## orthorhombic Ag2GeTe2S in Cmc2_1, interstitial Li (Li_i)
r2SCAN+rVV10, against HSE06's band edges results
donor level below the CBM: 0.22 eV
acceptor CTL w.r.t. VBM: 0.46 eV
energy separation between the deepest defect level and the nearest band edge: 0.22 eV

## orthorhombic silver metagermanate in P2_12_12_1, interstitial Cl (Cl_i)
r2SCAN, against HSE06's band edges results
donor level below the CBM: 1.10 eV
acceptor CTL w.r.t. VBM: 1.03 eV
energy separation between the deepest defect level and the nearest band edge: 0.28 eV

## germanium, substitutional As atom (As_Ge)
a hydrogen-like model (on r2SCAN's band mass) results
remark: a hydrogen-like estimate
donor level below the CBM: 0.00 eV
energy separation between the deepest defect level and the nearest band edge: 0.00 eV

## wolframite-type magnesium tungstate in P2/c, interstitial Cl (Cl_i)
r2SCAN, against HSE06's band edges results
donor level below the CBM: 1.87 eV
acceptor CTL w.r.t. VBM: 2.98 eV
energy separation between the deepest defect level and the nearest band edge: 1.87 eV

## trigonal Mg2ZnO3 in P-3m1, interstitial C (C_i)
r2SCAN, against HSE06's band edges results
donor level below the CBM: 2.41 eV
acceptor CTL w.r.t. VBM: 3.97 eV
energy separation between the deepest defect level and the nearest band edge: 2.41 eV

## tetragonal ZnBeTe2 in P-4m2, interstitial H (H_i)
r2SCAN+rVV10, against HSE06's band edges results
donor level below the CBM: 1.86 eV
acceptor CTL w.r.t. VBM: 0.67 eV
energy separation between the deepest defect level and the nearest band edge: 0.67 eV
ΔE_form(H_i, q = +1) at the VBM: 1.46 eV

## monoclinic Zn2Be8PoTe9 in Pm, interstitial H (H_i)
r2SCAN+rVV10, against HSE06's band edges results
donor level below the CBM: 1.71 eV
acceptor CTL w.r.t. VBM: 0.25 eV
energy separation between the deepest defect level and the nearest band edge: 0.25 eV
ΔE_form(H_i, q = +1) at the VBM: 1.77 eV